DFT results

* Zn₅S₄Te in R3m, no. 160: PET-MAD-S 1.6 (machine-learned potential) cell volume (hexagonal axes, 30 atoms) 637.5 Å³, volume per atom 21.25 Å³
* manganese cobalt boride (Mn₂Co₄B₃) in Pmma, no. 51: DFT-r2SCAN volume of the unit cell 164.9 Å³, number of formula units Z 2, volume per atom 9.160 Å³